Simulation summary

[r2SCAN with HSE06 band edges] H-terminated diamond(111) contacted by V3Pd (remark: this method failed its lab check): electron barrier = 4.26 eV, hole barrier = 1.03 eV
[r2SCAN+rVV10 with HSE06 band edges] titanium ditelluride contact to palladium diselenide monolayer (remark: this method failed a lab check: a barrier's change between two contacts, against spectra): electron barrier = 1.267 eV, hole barrier = 0.978 eV
[r2SCAN+rVV10 with HSE06 band edges] titanium nitride (001)/magnesium titanate (10−14) interface: electron barrier = 0.76 eV
[r2SCAN+rVV10 with HSE06 band edges] hexagonal indium nitride (10-10) contacted by tetragonal Hf3Si2(100) (remark: this method failed a lab check: a barrier's change between two metals on one substrate): electron barrier = -0.82 eV, hole barrier = 1.51 eV
[r2SCAN+rVV10 with HSE06 band edges] trigonal lanthanum oxysulfide (0001) contacted by monoclinic tantalum diarsenide (100) (remark: this method failed a lab check: a barrier's change between two metals on one substrate): electron barrier = 1.48 eV, hole barrier = 2.60 eV
[r2SCAN with HSE06 band edges] Zr3Cu4Si2 on GaN(000-1) (remark: this method failed its lab check): electron barrier = 1.78 eV, hole barrier = 1.38 eV
[r2SCAN with hybrid band edges] a-Hf0.8Ti0.2O2/gallium nitride stack (remark: a learned potential made the glass; this method failed a lab check: barrier for electrons): electron barrier = 1.257 eV
[r2SCAN with HSE06 band edges] diamond(110) contacted by lanthanum (remark: this method failed its lab check): electron barrier = 4.09 eV, hole barrier = 1.20 eV
[r2SCAN+rVV10 with HSE06 band edges] cubic SiGe(110) contacted by FeB-type zirconium monogermanide (110) (remark: this method failed a lab check: a barrier's change between two metals on one substrate): electron barrier = 0.39 eV, hole barrier = 0.62 eV
[r2SCAN+rVV10 with HSE06 band edges] rhombohedral In6WO12(0001) contacted by cubic BaMoO3(111) (remark: this method failed a lab check: a barrier's change between two metals on one substrate): electron barrier = 0.136 eV, hole barrier = 3.58 eV
[r2SCAN with HSE06 band edges] germanium(001) contacted by Zr3Ir (remark: this method failed its lab check): electron barrier = 0.33 eV, hole barrier = 0.32 eV
[r2SCAN with HSE06 band edges] silicon(111) contacted by titanium trialuminide (remark: this method failed its lab check): electron barrier = 0.50 eV, hole barrier = 0.62 eV
[r2SCAN+rVV10 with HSE06 band edges] P6/mmm SrAg5(10-10) on Cmcm InBr(010) (remark: this method failed a lab check: a barrier's change between two metals on one substrate): electron barrier = 0.0767 eV, hole barrier = 1.23 eV
[r2SCAN with HSE06 band edges] 4H-SiC(0001) contacted by MgAu (remark: this method failed its lab check): electron barrier = 1.38 eV, hole barrier = 1.75 eV
[r2SCAN with HSE06 band edges] Pt3Si on AlN(000-1) (remark: this method failed its lab check): electron barrier = 3.06 eV, hole barrier = 2.55 eV
[r2SCAN+rVV10 with HSE06 band edges] rhodium(111)/sodium tantalate (001) interface: electron barrier = 0.733 eV
[r2SCAN with HSE06 band edges] zinc oxide (000-1) contacted by VPd2 (remark: this method failed its lab check): electron barrier = -0.08 eV, hole barrier = 2.58 eV
[r2SCAN+rVV10 with HSE06 band edges] cubic gallium arsenide (100) contacted by tetragonal ditungsten boride (001) (remark: this method failed a lab check: a barrier's change between two metals on one substrate): electron barrier = 1.04 eV, hole barrier = 0.26 eV
[r2SCAN+rVV10 with HSE06 band edges] P4/nmm PaAs2(001) on P-4m2 Ga2AsP(001) [zincblende (100)] (remark: this method failed a lab check: a barrier's change between two metals on one substrate): electron barrier = 1.49 eV, hole barrier = 0.27 eV
[r2SCAN+rVV10 with HSE06 band edges] orthorhombic silicon disulfide (110) contacted by trigonal nickel ditelluride (0001) (remark: this method failed a lab check: a barrier's change between two metals on one substrate): electron barrier = 1.53 eV, hole barrier = 2.34 eV
[r2SCAN+rVV10 with HSE06 band edges] tetragonal cadmium diarsenide (100) contacted by Td-WTe2(001) (remark: this method failed a lab check: a barrier's change between two metals on one substrate): electron barrier = 0.85 eV, hole barrier = 0.06 eV
[r2SCAN+rVV10 with HSE06 band edges] titanium carbide (100) contact to zirconium disulfide monolayer (remark: this method failed a lab check: a barrier's change between two contacts, against spectra): electron barrier = 0.292 eV, hole barrier = 1.694 eV
[r2SCAN+rVV10 with HSE06 band edges] hexagonal molybdenum diselenide (0001) contacted by cubic iron(110) (remark: this method failed a lab check: a barrier's change between two metals on one substrate): electron barrier = 0.58 eV, hole barrier = 0.82 eV
[r2SCAN+rVV10 with HSE06 band edges] P4/mmm Sr2Nb5O9(001) on P-4m2 AlGaAs2(100) [zincblende (110)] (remark: this method failed a lab check: a barrier's change between two metals on one substrate): electron barrier = 0.374 eV, hole barrier = 1.38 eV